First-principles data

According to r2SCAN+U, Cu2CdB2O6 (P21/c) has an energy above hull of 18 meV/atom and a density of 4.91 g/cm³.
At the r2SCAN+U level, Na3LiNiSeO6 (C2) shows an energy above hull of 19 meV/atom and a density of 4.26 g/cm³.